Computed values

cubic YbCo₂ [Fd3̄m, No. 227] by DFT-PBEsol → plasma frequency of the majority-spin carriers 2.7 eV, density of states at the Fermi energy in the majority spin channel 0.16 per eV per atom, majority-spin electron–phonon coupling constant λ 0.11, λ_tr (majority spin) 0.12, ω_p for minority-spin electrons 1.8 eV, minority-spin DOS at E_F 2.33 per eV per atom
ScPd12In3 [P4/mmm] by DFT-r2SCAN → nearest-neighbour Pd–Pd distance 2.80 Å, nearest-neighbour Sc–Pd distance 2.80 Å, nearest-neighbour Pd–In distance 2.82 Å
monoclinic Th₄GeAsSe₂ [P2/m, No. 10] by r2SCAN+rVV10 → thorium 6d density of states at the Fermi energy per eV per thorium atom 0.64, thorium 5f density of states at the Fermi energy per eV per thorium atom 0.43, germanium 4s density of states at the Fermi energy per eV per germanium atom 0.001, germanium 4p density of states at the Fermi energy per eV per germanium atom 0.13, arsenic 4s density of states at the Fermi energy per eV per arsenic atom 0.001, arsenic 4p density of states at the Fermi energy per eV per arsenic atom 0.071
hexagonal Tb₂Co₂I [P6₃/mmc, No. 194] by DFT-r2SCAN → E_f -0.6 eV/atom
orthorhombic PdIn₂ [Fddd, No. 70] by DFT-r2SCAN → computed band gap 0.0 eV
monoclinic La₄N₂Te₂S [C2/m, No. 12], temp. 300 K by r2SCAN+rVV10 → lattice thermal conductivity κ_L 3.6 W/m-K, lattice thermal conductivity κ_pure of isotopically pure material 3.6 W/m-K, lattice thermal conductivity of a polycrystal with 100 nm grains 2.7 W/m-K, thermal diffusivity of the lattice 2.5 mm²/s, heat capacity at constant volume (C_v) 1.43 MJ/(m³ K), heat-capacity-weighted relative anharmonic linewidth (% of phonon frequency) 1.4
Rb2BiPaO6 [Fm-3m] by r2SCAN shifted to the HSE06 gap → energy at which direct absorption first reaches 10 per micrometre 3.45 eV, coefficient of direct absorption for 589 nm light 0.00 per μm, ideal solar cell efficiency for a 0.5 μm thick absorber with direct absorption only 2.8 %
orthorhombic Ca₄PtZn₃ [Pmm2, No. 25] by DFT-r2SCAN → real dielectric function ε_1(633 nm) -8.8, imaginary permittivity ε″ at 633 nm 8.8
monoclinic Sc₂RhGe [P2₁/m, No. 11] by DFT-r2SCAN → Ge 4p electron count per atom (filled states) 3.3, germanium 4p band centre (filled states only, Fermi level at zero) -2.77 eV
HfSi(001) [Pnma]/Gd₃BiO₃(001) [C2/m] stack by r2SCAN+rVV10 (remark: this method failed a lab check: work of separation) → work of separation 1.88 J m⁻²
orthorhombic ordered HgS₀.₂₅Se₀.₅Te₀.₂₅ [Pmm2, No. 25], phosphorus replacing selenium, substitution level 1/8 by DFT-r2SCAN → computed energy separation between the highest filled and lowest empty states 0.000 eV
monoclinic K₂PmBiSe₄ [P2/m, No. 10] by r2SCAN+rVV10 → electron effective mass 0.37 m_e